Calculated properties

KSrPaZrO6 (P2_1) by derived from HSE06, and from the study of self-trapping (r2SCAN, with the carrier's self-interaction removed), with any spin-orbit correction -> calculated band gap, with any spin-orbit shift, less the depth of the self-trapped electron's level 3.23 eV